Simulation summary

* PdCo4Ag intermetallic (F-43m): PBEsol unit cell volume 295.8 Å³, number of atoms in the cell 24
* cubic perovskite BaF3Li: r2SCAN+rVV10 volume of the unit cell (Z = 1) 62.10 Å³
* Al2Ga8Mg3P16Sn3 (P-42c): r²SCAN cell volume V (64 atoms) 1406 Å³
* Sb3Sc4Te (Cmmm): PBEsol cell volume V 391.9 Å³, number of formula units Z 2, volume per atom 24.50 Å³
* Cr2NbN3 (P-6m2): r²SCAN unit cell volume (6 atoms) 57.06 Å³
* Ba2Sc2O5 (C2/m): r²SCAN unit cell volume 298.6 Å³, number of formula units Z 2
* La4NiSn3 intermetallic (Pmm2): r²SCAN unit cell volume 242.3 Å³, number of atoms in the cell 8, volume per atom 30.29 Å³
* cubic perovskite Br3CaCs: PET-OMat-S (machine-learned potential) unit cell volume (Z = 1) 192.3 Å³, volume per atom 38.45 Å³